1. NaCuSe$_{2}$ [Pnnm]: HSE06 calculated band-gap energy 0.92 eV
2. Hg2Cd2Se3Te [Pm]: SG4 calculated band-gap energy 0.00 eV
3. BaPtTaO$_{6}$ [P312]: r2SCAN B/G ratio 3.15, v$_{l}$ 4.32 km s⁻¹, transverse wave speed c$_{T}$ 2.04 km s⁻¹, mean sound speed 2.30 km s⁻¹, Debye temperature θ$_{D}$ 273 K, κ$_{min}$ 0.75 W m⁻¹ K⁻¹
4. P4/mmm CoPt(101) on P-3m1 Mg3Sb2(0001): r2SCAN+rVV10 with HSE06 band edges (remark: this method failed a lab check: a barrier's change between two metals on one substrate) n-type barrier height -0.39 eV, p-type barrier height 0.91 eV
5. Cu$_{2}$HgI$_{4}$ [P$\bar{4}$2m], neutral H$_{i}$ center, 28-atom cell: GAM calculated highest occupied to lowest unoccupied eigenvalue gap 0.183 eV
6. Mg2MnN2 [C2/m]: r2SCAN manganese 3d occupation number per atom 5.3, VBM-referenced center of mass of the occupied Mn 3d partial DOS -3.00 eV, nitrogen 2p occupation number per atom 4.8, VBM-referenced center of mass of the occupied N 2p partial DOS -3.39 eV
7. Ba$_{2}$Hg$_{4}$Si$_{3}$GeO$_{14}$ [Pm]: LDA conduction-band effective mass 0.39 m_e
8. PdAuAl$_{4}$ [P4/mmm]: r2SCAN calculated fundamental gap including spin–orbit effects 0.00 eV
9. LiSr$_{2}$ReO$_{6}$ [I4/m], electrons: HSE06 + SOC S at carrier concentration 1e+18 cm⁻³ and T = 600 K -707 uV/K, S at carrier concentration 1e+19 cm⁻³ and T = 600 K -509 uV/K, S at carrier concentration 1e+20 cm⁻³ and T = 600 K -314 uV/K, S at carrier concentration 1e+21 cm⁻³ and T = 600 K -142 uV/K
10. ZrRuP [Pnma]: r2SCAN R at λ = 450 nm 49 %, R at λ = 550 nm 49 %, R at λ = 633 nm 56 %, R at λ = 650 nm 55 %
11. CsPO$_{3}$ [Pnma]: r2SCAN shifted to the HSE06 gap refractive index n (λ → ∞) 1.54, ion-clamped dielectric constant 2.38, index of refraction at 589 nm 1.55, double refraction at long wavelengths 0.026, birefringence Δn at 589 nm 0.028, Abbe no. 75
12. BaCu$_{2}$SnGe [P4/nmm]: r2SCAN absorptive part of the interband relative permittivity at 0.5 eV 37, absorptive part of the interband relative permittivity at 0.75 eV 25, absorptive part of the interband relative permittivity at 1 eV 19, absorptive part of the interband relative permittivity at 1.25 eV 17, absorptive part of the interband relative permittivity at 1.5 eV 16, absorptive part of the interband relative permittivity at 2 eV 9.3